Simulation summary

Cs2 O8 P2 Tc1 (P-3) by r2SCAN → unit cell volume 224.1 Å³, number of formula units Z 1